Simulation summary

tetragonal Pr₂Ti₂O₅S₂ [#139] by r²SCAN + spin-orbit coupling (remark: The undoped crystal's own electrons and holes change the coefficient by 10 μV/K or more up to 10¹⁸ per cm³ at 900 K, and the second set's often at heavier doping and lower temperature too. Those values hang on the gap, and on giving electrons and holes the same relaxation time. r2SCAN usually makes a gap too narrow. In the DFT code and without spin-orbit coupling, HSE06 gives these bands a gap of 2.05 eV) -> undoped Seebeck coefficient (600 K) 18 μV/K, undoped Seebeck coefficient (900 K) -59 μV/K
tetragonal SrNiRhGe₂ [#129] by r2SCAN meta-GGA -> interband ε2 (0.5 eV) 43, interband ε2 (0.75 eV) 48, interband ε2 (1 eV) 31, interband ε2 (1.25 eV) 37, interband ε2 (1.5 eV) 23, interband ε2 (2 eV) 14